According to DFT (PBEsol), LaNiSiN (P4/nmm) has a lowest zone-centre optic mode frequency (negative when imaginary) of 110.0 cm^-1, an orientation-averaged linear thermal expansion coefficient α_L(300 K) of 8.284 10⁻⁶/K, a thermodynamic Grüneisen parameter γ_th at room temperature of 1.550, a heat capacity C_p at room temperature of 86.76 J/(mol K) and a standard entropy at 298.15 K of 98.20 J/(mol K). At the DFT (PBEsol) level, orthorhombic Ge1 O4 Ti1 (Pmc21) shows a lowest zone-centre optic mode frequency (negative when imaginary) of 84.92 cm^-1, an orientation-averaged linear thermal expansion coefficient α_L(300 K) of 42.14 10⁻⁶/K, a thermodynamic Grüneisen parameter γ_th at room temperature of 0.354, a heat capacity C_p at room temperature of 109.02 J/(mol K) and a standard entropy at 298.15 K of 109.68 J/(mol K).